First-principles data

| crystal | space group | theory | nearest neighbours (Ir–Sb) [Å] | nearest neighbours (Li–Sc) [Å] | nearest neighbours (Sc–Ir) [Å] |
|---|---|---|---|---|---|
| cubic LiScIrSb | F-43m, No. 216 | r2SCAN | 2.78 | 2.78 | 2.78 |